Q: What does PBEsol give for W3B2 (space group P4/mbm, no. 127)?
A: The volume of the unit cell (Z = 2) is 113.7 Å³.

Q: What does r2SCAN give for Li2MgHfNb2W3O18 (space group P3)?
A: The volume of the conventional unit cell is 320.5 Å³ and the number of atoms in the cell is 27.

Q: What does PBEsol give for MoTa5 (space group Cmmm, no. 65)?
A: The cell volume V is 206.1 Å³ and the number of formula units Z is 2.

Task: estimate the PBEsol result for orthorhombic CaCl2 (space group Pnnm) (remark: doubtful: the cell's symmetry or starting geometry may have kept it from a lower structure).
Answer: conventional cell volume 166.3 Å³ and number of atoms in the cell 6